Simulation summary

| compound | symmetry | method | wavelength (dip in reflectance) [nm] | reflectance (dip in reflectance) [%] |
|---|---|---|---|---|
| La3Rh4Ga4 | I-43m | r2SCAN | 410 | 43 |
| FeCo2Ge | #123 | r2SCAN | 420 | 50 |
| Al2NiCo | #123 | r2SCAN | 520 | 36 |
| Ti3ZrC2 | #164 | r2SCAN | 550 | 37 |
| Ga4YLi | #187 | r2SCAN | 480 | 57 |
| Li3Ni4Ge4 | I-43m | r2SCAN | 630 | 43 |
| Ti6BTe2 | #189 | r2SCAN | 440 | 46 |
| antiperovskite AlDy3C | - | r2SCAN | 740 | 41 |